Computed values

## Ta2Hf2C3(001) slab [C2/m, No. 12], film 10.6 angstroms in thickness
PET-OMAD-S (machine-learned potential) results
γ_surf: 2.36 J/m^2

## SrCa2SnN [P4/mmm]
r2SCAN+rVV10 results
Sr 4d PDOS at E_F (states/eV/Sr atom): 0.55
Ca 3d PDOS at E_F (states/eV/Ca atom): 0.25
Sn 5s PDOS at E_F (states/eV/Sn atom): 0.008
Sn 5p PDOS at E_F (states/eV/Sn atom): 1.52
N 2p PDOS at E_F (states/eV/N atom): 0.35

## ZnNi3La2P4 [P-4m2, No. 115]
DFT-r2SCAN results
free-carrier plasma energy without interband screening: 2.92 eV
minimum Drude plasma frequency over polarization directions: 2.58 eV
lowest plasmon energy: 16.46 eV
solar absorptivity of the opaque material: 50 %
T_lum (film thickness 10 nm): 28 %
hyperbolic spectral bandwidth Δ(ħω): 0.00 eV

## SnIn7Ba2 [P-4m2, No. 115]
DFT-r2SCAN results
elastic shear modulus: 16.0 GPa
elastic modulus (E): 42.4 GPa
Poisson's ratio: 0.32
calculated density: 6.46 g/cm3
incompressibility K: 39.8 GPa
A^U: 1.7

## ordered Cu4Sn0.5Ge0.5 [P422, No. 89], +1% [110] uniaxial strain
DFT-HSE06 results
mean atomic volume: 14.6 Å³ per atom

## Ag3FrS2 [P-3m1, No. 164]
DFT-HSE06 results
mean atomic volume: 34.5 Å³ per atom

## FeCu2Ga4 [I4/mmm]
DFT-HSE06 results
modulus of rigidity (Hill average): 60.65 GPa
Young's modulus (Voigt–Reuss–Hill average): 155.0 GPa
second-order elastic constant C11: 225.4 GPa
second-order elastic constant C12: 42.61 GPa
second-order elastic constant C13: 81.83 GPa
second-order elastic constant C33: 185.0 GPa

## GaV3N [Cmcm, No. 63]
DFT-r2SCAN results
cell parameter a: 2.965 Å
lattice parameter b: 10.14 Å
c lattice constant: 7.819 Å
calculated density: 6.687 g/cm3
average nearest-neighbor distance: 2.103 Å

## Pd6Ag2Ge [P-62m]
DFT-r2SCAN results
Pd 4d PDOS at E_F (states/eV/Pd atom): 0.28
Ag 4d PDOS at E_F (states/eV/Ag atom): 0.068
Ge 4s PDOS at E_F (states/eV/Ge atom): 0.11
Ge 4p PDOS at E_F (states/eV/Ge atom): 0.25

## Ba2LaHg2Zn [P4/mmm]
DFT-r2SCAN results
calculated density: 7.39 g/cm3
energy above the convex hull of competing phases: 62 meV/atom
atomization energy per atom: 2.18 eV per atom
D(E_F): 0.68 per eV per atom

## Cu2HgSnS2Se2 [C2]
DFT-PBEsol results
wavenumber of the lowest-lying optical phonon at the Brillouin zone centre (negative if imaginary): 40.27 cm-1

## AlCo3Zr3 [Cmcm, No. 63]
DFT-r2SCAN results
mean atomic volume: 16.0 Å³ per atom

## Ge6Se5Te [C2/m, No. 12]
DFT-HSE06 results
calculated smallest direct gap: 0.398 eV

## ordered NaAl0.5Ga0.5S2 [I-4, No. 82]
DFT-r2SCAN results
wavenumber of the lowest-lying optical phonon at the Brillouin zone centre (negative if imaginary): 95.49 cm-1
average electronic part of the relative permittivity: 4.019
mean long-wavelength refractive index: 2.005
double refraction (n_e − n_o): 0.002

## IrZn2BiO8 [Cmmm, No. 65]
DFT-r2SCAN results
mean atomic volume: 11.5 Å³ per atom

## UTl2Li2Se4 [C2/m, No. 12]
r2SCAN+rVV10 results
mean atomic volume: 25.7 Å³ per atom